Q: What does MS2 give for monoclinic LuAs2P (Pm)?
A: The calculated VBM–CBM gap is 0.00 eV.

Q: What does r2SCAN with HSE06 band edges give for substitutional Co on the Zr site (CoZr) in monoclinic ZrO2 (growth conditions giving the lowest defect formation energy)?
A: The E_form at the VBM (q = -3) is 11.62 eV.

Q: What does DFT-HSE06 give for interstitial Sb in Ca2Sb2S5 (P21/c) (remark: further charges may be stable)?
A: The (0/-) charge transition level above the VBM is 1.81 eV and the (0/-) charge transition level below the CBM is 0.34 eV.

Q: What does DFT-r2SCAN give for hexagonal BeTi6Sb2 (P-62m)?
A: The unscreened Drude plasma energy is 2.24 eV, the lowest of the three principal unscreened plasma energies is 1.41 eV, the first (lowest) plasmon energy is 17.39 eV, the absorptance averaged over the solar spectrum in the opaque limit is 46 %, the daylight transmission at 10 nm thickness is 25 % and the width of the hyperbolic region is 0.00 eV.

Task: estimate the r2SCAN+rVV10 result for orthorhombic BiLa7S5 (Cmcm).
Answer: closest La–S contact distance 2.86 Å and closest La–Bi contact distance 3.26 Å

Q: What does r2SCAN+rVV10 shifted to the HSE06 gap give for monoclinic InNaRbBr3 (P21/m)?
A: The long-wavelength limit of the optical refractive index n∞ is 1.79, the high-frequency dielectric constant is 3.22, the n at 589 nm is 1.86, the zero-frequency electronic birefringence Δn(0) is 0.034, the birefringence at 589 nm is 0.046 and the V-number is 16.

Task: estimate the DFT-HSE06 result for Ba vacancy in BaLa2PtO5 (P4/mbm) (remark: further charges may be stable).
Answer: (-/2-) charge transition level above the VBM 0.49 eV and (-/2-) charge transition level below the CBM 3.18 eV

Task: estimate the DFT-r2SCAN result for Ca7Ge6 (Pnma).
Answer: ρ × λ (worst axis) 102 ×10⁻¹⁶ Ω m² and charge-current spin polarization Pj -22 %

Q: What does DFT-r2SCAN give for tetragonal Pt12PdCo3 (P4/mmm)?
A: The Co spin moment magnitude (with SOC) is 2.29 Bohr magnetons, the Pt spin moment magnitude (with SOC) is 0.23 Bohr magnetons and the total spin magnetization with SOC is 9.30 μB per formula unit.

Q: What does r2SCAN+rVV10 give for triclinic C14H22Cl4N4 (P-1)?
A: The Bader volume averaged over C sites is 9.8 Å3, the Bader volume averaged over H sites is 4.9 Å3, the Bader volume averaged over N sites is 12.2 Å3 and the Bader volume averaged over Cl sites is 36.1 Å3.

Q: What does r2SCAN with HSE06 band edges give for ZnTe(001) covered by HfRu (remark: this method failed its lab check)?
A: The Schottky barrier to the conduction band is 0.89 eV and the Schottky barrier to the valence band is 1.07 eV.

Task: estimate the DFT-r2SCAN result for the (201) surface plane of orthorhombic InAu3Ca3 (Pnma).
Answer: work function 3.10 eV